1. Sr4Y2Fe6O15 (Fmm2): r2SCAN+U volume 12.9 Å³ per atom
2. MgMnNi2C (P4/mmm): DFT-PBEsol (remark: not the ground state) volume 10.9 Å³ per atom
3. BaThN2 (P63/mmc): DFT-r2SCAN volume 19.6 Å³ per atom
4. YNi4Si (Cmmm): DFT (LDA) volume 12.8 Å³ per atom
5. In2GaTe3 (P-3m1), +2% isotropic strain within the (0001) plane: vdW-DF2 volume 35.1 Å³ per atom
6. La4PdIn (F-43m): DFT-r2SCAN volume 31.4 Å³ per atom
7. PtSn3O5 (Cm): r2SCAN+rVV10 volume 13.0 Å³ per atom
8. YRu2GeSi (Fmm2): rev-vdW-DF2 volume 17.1 Å³ per atom
9. LaWN2 (P4/mmm): DFT-r2SCAN volume 14.4 Å³ per atom
10. Li2BeSiTe4 (I-4), at 4 GPa: PET-OMat-S (machine-learned potential) volume 25.1 Å³ per atom
11. Li3Ho2YTe6 (C2/m): r2SCAN+rVV10 volume 28.1 Å³ per atom
12. LaAu10Bi (Pmmm): DFT-r2SCAN volume 20.9 Å³ per atom